DFT results

Compound  Symmetry  Theory  Result
K3Li  Fm-3m  PET-OMAD-S (machine-learned potential)  mean atomic volume 56.2 A^3/atom
cubic Cs2LiIrI6  Fm-3m  HSE06 hybrid DFT  calculated bandgap energy 1.76 eV